DFT results

rev-vdW-DF2 predicts that Tl2O in R-3m has a unit cell volume (hexagonal axes) of 419.7 Å³ and a number of atoms in the cell of 18.